Simulation summary

1. α-P3N5 [C2/c], C on N's site, site 8f at 0.14 0.36 0.9: r²SCAN with HSE06 band edges trap level Et − Ev (+/0) 0.19 eV, trap depth Ec − Et (+/0) 4.86 eV, trap level Et − Ev (0/−) 1.62 eV, trap depth Ec − Et (0/−) 3.44 eV